DFT results

PBEsol+DMFT gives VCr2 (I4/mmm, #139) a γ of 3.690 mJ/(mol K²).

r2SCAN gives ScNi5 (P6/mmm) a constant-volume heat capacity at 50 K of 30.6 J/(mol K), a constant-volume heat capacity at 100 K of 82.2 J/(mol K), a constant-volume heat capacity at 200 K of 124.8 J/(mol K), a constant-volume heat capacity at 298 K of 137.4 J/(mol K), a constant-volume heat capacity at 600 K of 146.4 J/(mol K) and a constant-volume heat capacity at 1000 K of 148.2 J/(mol K).

r2SCAN gives AgInSe2 (R-3m) an E_hull of 66 meV atom⁻¹, an E_coh per atom of 3.05 eV/atom, a density of states at the Fermi level of 0.15 per eV per atom, a bare Sommerfeld coefficient of 1.36 mJ/(mol K²) and a ρ of 7.00 g/cc. In the lab, AgInSe2 (I-42d) shows a cohesive energy of 3.122 eV per atom (mass spectrometry). In the lab, AgInSe2 (chalcopyrite, I-42d) shows a density of 5.81 g/cm³ (X-ray).

PET-OMAD-S (machine-learned potential) gives CaMg3 (Fm-3m, #225) a lowest zone-centre optic mode frequency (negative when imaginary) of 169.3 1/cm, a linear CTE α_avg (300 K) of 26.67 ×10⁻⁶ K⁻¹, a Grüneisen parameter at 300 K of 1.556, a Cp(300 K) of 98.12 J/(mol K) and an entropy S at T = 298.15 K of 137.24 J/(mol K).